Within r²SCAN, orthorhombic Bi3Sc4Se [Cmmm, orthorhombic] (at a pressure of 4.5 GPa) is found to have a maximum distance from Sc to its first-shell neighbors of 2.965 Å and a dilatation ΔV/V of -5.749 %.